Calculated properties

| Compound | Symmetry | Functional | Result |
|---|---|---|---|
| spinel CdAl2O4 | Fd-3m | DFT (r2SCAN) | unit-cell volume (56 atoms) 586.3 Å³ |
| orthorhombic GaAl3As4 | Pmn2_1, #31 | r2SCAN+rVV10 | volume of the unit cell 362.9 Å³; number of formula units Z 2 |
| hexagonal ZrSSe | P-6m2, #187 | PBE+D3(BJ) | unit cell volume 137.7 Å³; number of formula units Z 2 |
| monoclinic ordered PbSi0.5Ge1.5 | Cm, #8 | PET-MAD-S 1.6 (machine-learned potential) | unit cell volume (12 atoms) 336.2 Å³ |
| USiS | P4/nmm | DFT (PBEsol) | cell volume 107.9 Å³; number of atoms in the cell 6 |
| orthorhombic Ti2W | Cmmm, #65 | DFT (PBEsol) | unit cell volume 190.5 Å³; number of atoms in the cell 12; volume per atom 15.88 Å³ |
| triclinic Ag2Sb2S5 | P-1, #2 | DFT (r2SCAN) | unit cell volume (Z = 1) 221.8 Å³; volume per atom 24.65 Å³ |
| cubic Pt7Ge | Fm-3m, #225 | PET-OMat-S (machine-learned potential) | volume of the unit cell (Z = 4) 498.9 Å³; volume per atom 15.59 Å³ |
| rhombohedral GaBP2 | R3m, #160 | DFT (PBEsol) | conventional cell volume (hexagonal axes, 12 atoms) 187.4 Å³ |
| orthorhombic Ni13Pd4PtIn6N4 | Pmm2, #25 | DFT (r2SCAN) | cell volume V 350.8 Å³; number of formula units Z 1 |
| hexagonal TiVC2 | P6_3/mmc, #194 | DFT (PBEsol) | volume of the unit cell (Z = 2) 74.17 Å³ |
| cubic Ca2AgAs | Fm-3m, #225 | MS2 | cell volume V 384.0 Å³; number of formula units Z 4 |